Formula	Symmetry	Functional	Remark	Result
orthorhombic NbTa3P4	Pmmm, orthorhombic	PBEsol	-	cell volume V 126.7 Å³; number of formula units Z 1
In2ClBr	P4/mmm	PBE	-	cell volume V 121.2 Å³; number of atoms in the cell 4; volume per atom 30.30 Å³
1T-HfSe2	-	LDA	-	cell volume V 69.85 Å³; number of formula units Z 1; volume per atom 23.28 Å³
tetragonal MnK3O4	I-42m, tetragonal	r2SCAN	-	cell volume V (Z = 2) 291.8 Å³
monoclinic Cu2Pd5	C2/m, monoclinic	MEAM (force field)	-	cell volume V (Z = 2) 191.1 Å³
tetragonal InLu2La	P4/mmm, tetragonal	vdW-DF	-	cell volume V (4 atoms) 122.9 Å³; volume per atom 30.73 Å³
scheelite-type ZnSrF4	-	r2SCAN	-	cell volume V 344.8 Å³; number of atoms in the cell 24
tetragonal TlSm	P4/mmm, tetragonal	r2SCAN+rVV10	-	cell volume V (2 atoms) 55.46 Å³
orthorhombic BiVTe	Pmn21, orthorhombic	HSE06	not the ground state	cell volume V (6 atoms) 160.7 Å³; volume per atom 26.79 Å³
tetragonal TiAl2SrO6	P4/mmm, tetragonal	r2SCAN	-	cell volume V (Z = 1) 98.13 Å³; volume per atom 9.813 Å³
orthorhombic SnPt6Sc5	Immm, orthorhombic	r2SCAN	-	cell volume V (Z = 2) 427.0 Å³; volume per atom 17.79 Å³
monoclinic AuLiO2	C2/m, monoclinic	r2SCAN	-	cell volume V (Z = 2) 90.24 Å³